First-principles data

Ti$_{5}$Cu$_{2}$Ga$_{5}$ in C2/m by r2SCAN -> log moment slope with log volume 3.10, hydrostatic bulk modulus 124 GPa
La$_{2}$Sc$_{2}$Ge$_{2}$O in I4/mmm by r2SCAN -> log moment slope with log volume 1.79, hydrostatic bulk modulus 78.5 GPa
Pd$_{7}$Pt$_{2}$ in P-31m by r2SCAN -> log moment slope with log volume 2.67, hydrostatic bulk modulus 199 GPa
LaMgCo2Ge2 in P4mm by r2SCAN -> log moment slope with log volume 1.43, hydrostatic bulk modulus 77.2 GPa
Co7Al in Fm-3m by r2SCAN -> log moment slope with log volume 0.46, hydrostatic bulk modulus 196 GPa
Co$_{3}$CdN in Pm-3m by r2SCAN -> log moment slope with log volume 1.06, hydrostatic bulk modulus 197 GPa
Ca$_{5}$GaGe$_{2}$ in I4/mcm by r2SCAN -> log moment slope with log volume 0.44, hydrostatic bulk modulus 37.1 GPa
L21 Rh$_{2}$MnSn by r2SCAN -> log moment slope with log volume 0.24, hydrostatic bulk modulus 186 GPa
3R-NbSe2 in R3m by r2SCAN+rVV10 -> log moment slope with log volume 1.05, hydrostatic bulk modulus 35.2 GPa [measured: NbSe2 (P63/mmc): bulk modulus = 41 GPa]
YScP in I4/mmm by r2SCAN -> log moment slope with log volume 1.66, hydrostatic bulk modulus 84.8 GPa
CrCoAs$_{2}$ in Pmn2$_{1}$ by r2SCAN -> log moment slope with log volume 1.29, hydrostatic bulk modulus 89.0 GPa
Y5CoBi2 in Pnma by r2SCAN+rVV10 -> log moment slope with log volume 0.80
NiIrB in Fdd2 by r2SCAN -> log moment slope with log volume 13.3, hydrostatic bulk modulus 230 GPa
Zr2VSi2 in P4/mbm by r2SCAN -> log moment slope with log volume 3.07, hydrostatic bulk modulus 143 GPa
VPt12Zn3 in P4/mmm by r2SCAN -> log moment slope with log volume 3.30, hydrostatic bulk modulus 240 GPa
Ag$_{6}$SiF$_{12}$ in R-3 by r2SCAN -> log moment slope with log volume -0.03, hydrostatic bulk modulus 62.0 GPa
CeAu4Zn2 in I4/mmm by r2SCAN -> log moment slope with log volume 0.95, hydrostatic bulk modulus 111 GPa
MnNi$_{4}$Pt$_{4}$ in I4/mmm by r2SCAN -> log moment slope with log volume 0.81, hydrostatic bulk modulus 215 GPa
VMn$_{2}$Rh$_{3}$ in Pmmm by r2SCAN -> log moment slope with log volume 0.86, hydrostatic bulk modulus 186 GPa
Sc$_{2}$TiAlN in P4/mmm by r2SCAN -> log moment slope with log volume 4.09, hydrostatic bulk modulus 124 GPa
Co$_{2}$HfGe in Fm-3m by r2SCAN -> log moment slope with log volume 0.98, hydrostatic bulk modulus 189 GPa
Sr2PdInO6 in P21/c by r2SCAN -> log moment slope with log volume 0.18, hydrostatic bulk modulus 147 GPa
cupric molybdate-III by r2SCAN -> log moment slope with log volume 0.13, hydrostatic bulk modulus 76.4 GPa [measured: bulk modulus = 68 GPa (γ, third-order Birch-Murnaghan fit, B' = 3.1, high-pressure powder XRD)]
TiVWCo$_{9}$ in R3m by r2SCAN -> log moment slope with log volume 2.18, hydrostatic bulk modulus 232 GPa
Mn2CoPd in P4/mmm by r2SCAN -> log moment slope with log volume 0.26, hydrostatic bulk modulus 157 GPa
VRu$_{6}$Si$_{5}$ in Cmmm by r2SCAN -> log moment slope with log volume 0.99, hydrostatic bulk modulus 276 GPa
FeNiPt2 in P4/mmm by r2SCAN -> log moment slope with log volume 0.37, hydrostatic bulk modulus 231 GPa
Ba$_{2}$MnPt$_{3}$Sn$_{4}$ in P-4m2 by r2SCAN -> log moment slope with log volume 0.35, hydrostatic bulk modulus 79.8 GPa
thiospinel CuTi$_{2}$S$_{4}$ in Fd-3m by r2SCAN -> log moment slope with log volume 3.55, hydrostatic bulk modulus 100 GPa
CaY$_{7}$ in Fm-3m by r2SCAN -> log moment slope with log volume 0.42, hydrostatic bulk modulus 36.3 GPa
C15 SmRu$_{2}$ by r2SCAN (remark: 4f moments left out) -> log moment slope with log volume 5.30
Sr$_{2}$Ni$_{9}$Ga in Cmmm by r2SCAN -> log moment slope with log volume 1.29, hydrostatic bulk modulus 122 GPa